First-principles data

* rhombohedral Mn3Pt2Fe3 in R-3m, No. 166, at 4.5 GPa: DFT-PBEsol (remark: not the ground state) net spin moment 1.94 Bohr magnetons per atom
* monoclinic K3CuCd2F9 in C2/m, No. 12: r2SCAN+U net spin moment 0.00 Bohr magnetons per atom
* rhombohedral Ba2MgSbO6 in R-3m, No. 166: DFT-r2SCAN net spin moment 0.10 Bohr magnetons per atom
* orthorhombic AlTa2O6 in Cmmm, No. 65: DFT-r2SCAN net spin moment 0.00 Bohr magnetons per atom
* cubic ScNi2Al in Fm-3m, No. 225: DFT-PBEsol net spin moment 0.00 Bohr magnetons per atom
* orthorhombic Zr2TiN3 in Immm, No. 71: r2SCAN+rVV10 net spin moment 0.00 Bohr magnetons per atom
* monoclinic Ta2PtSe7 in C2/m, No. 12: r2SCAN+rVV10 net spin moment 0.00 Bohr magnetons per atom
* hexagonal Sc6CoIn2 in P-62m, No. 189: DFT-r2SCAN net spin moment 0.33 Bohr magnetons per atom